{"compound": "Ca1 Se2 Y1", "space_group": "R3̄m, #166", "method": "r2SCAN+SOC", "unit cell volume (hexagonal axes) [Å³]": 296.8, "number of atoms in the cell": 12, "volume per atom [Å³]": 24.73}
{"compound": "Ba5Sn2Bi5", "space_group": "C2/m", "method": "r2SCAN+rVV10", "volume of the unit cell [Å³]": 940.8, "number of formula units Z": 2}
{"compound": "Nb3 Sn1", "space_group": "P6₃/mmc, #194", "method": "DFT (PBEsol)", "unit cell volume [Å³]": 147.5, "number of formula units Z": 2, "volume per atom [Å³]": 18.43}
{"compound": "Al1 C1 Nb1 Ti1", "space_group": "P6̄m2, #187", "method": "optB88-vdW", "unit cell volume [Å³]": 114.5, "number of formula units Z": 2}